Calculated properties

Q: What does r²SCAN+U give for BaFe(SO4)2 (P-1)?
A: The energy above hull is 17 meV/atom and the density is 3.90 g/cm³.

Q: What does r²SCAN+rVV10 give for Ge3S5Se (Cm) (+3% biaxial strain in the (001) plane)?
A: The lowest optical phonon at the zone centre (negative if imaginary) is 76.69 cm⁻¹.

Task: estimate the r2SCAN result for Ni11Ru11Al20Te2 (P-4m2).
Answer: calculated band gap 0.00 eV

Q: What does r2SCAN give for the (10-12) surface of CsTa3O6(SeO3)2 (P-3m1) (ending in O over O and Se)?
A: The filled surface states above valence top is 0.73 eV and the tensile surface stress averaged over directions is 1.2 N/m.

Q: What does r2SCAN give for AgZn(SO4)2 (C2/m)?
A: The mean Bader basin volume (Ag) is 15.7 Å³, the mean Bader basin volume (Zn) is 8.6 Å³, the mean Bader basin volume (S) is 3.5 Å³ and the mean Bader basin volume (O) is 14.3 Å³.

Task: estimate the r2SCAN result for RbBa(CO3)F (P-6m2).
Answer: hole mass (in the ab plane) 4.0 m_e

Task: estimate the r²SCAN+U result for double perovskite La2NiMnO6 (P21/c) (at 300 K).
Answer: lattice thermal conductivity 4.0 W/(m K), isotopically pure lattice thermal conductivity 4.0 W/(m K), lattice thermal conductivity in 100 nm grains 3.0 W/(m K), lattice thermal diffusivity 1.4 mm²/s, isochoric heat capacity 2.83 MJ/(m³ K) and heat capacity weighted anharmonic linewidth percent of frequency 2.4

Task: estimate the HSE06 result for C24H26Cl14N4Si (C2/m).
Answer: calculated band gap 3.88 eV

Q: What does rVV10 give for BaBi2O4 (C2/m) (+2.4% biaxial strain in the (100) plane)?
A: The lowest optical phonon at the zone centre (negative if imaginary) is 40.00 cm⁻¹.

Q: What does r2SCAN give for Cd5SSeTe3 (R3m) (remark: without LO-TO splitting)?
A: The highest zone-center phonon is 270 cm-1.

Q: What does HSE06 + SOC give for hole carriers in SrAg2SiSe4 (I222)?
A: The Seebeck coefficient at 300 K (doping 1e+18 per cm³) is 358 μV/K, the Seebeck coefficient at 300 K (doping 1e+19 per cm³) is 173 μV/K and the Seebeck coefficient at 300 K (doping 1e+20 per cm³) is 50 μV/K.

Task: estimate the HSE06 + SOC result for hole carriers in Cu2CdSiTe2S2 (C2).
Answer: highest power factor over relaxation time (with a coefficient of at least 100 microvolt per K, 300 K) 4.0 ×10¹⁰ W/(m K² s)

Task: estimate the r2SCAN result for Y2CoPt3Ga4 (P-4m2).
Answer: sizes of spin moments (with spin-orbit coupling, Co) 1.29 μB

Q: What does r2SCAN give for Hf4AlP (P4/mcc)?
A: The resistivity times mean free path along worst axis is 32.5 ×10⁻¹⁶ Ω m².

Q: What does PBEsol give for HfRhPtIn (I-4m2)?
A: The density of states within about 0.2 eV of the Fermi level is 0.294 states/eV per atom, the mean Fermi velocity is 2.888 10⁵ m/s, the shear modulus (Hill average) is 66.61 GPa, the Young's modulus (Hill average) is 179.2 GPa, the elastic constant C11 is 232.8 GPa and the elastic constant C12 is 161.3 GPa.

Q: What does r²SCAN shifted to the HSE06 gap give for Ba3IrO6 (C2/m)?
A: The refractive index at long wavelengths is 2.27, the electronic permittivity is 5.14, the refractive index at 589 nm is 2.57, the birefringence at long wavelengths is 0.070, the birefringence at 589 nm is 0.188 and the onset of direct absorption at 1 per μm is 2.33 eV.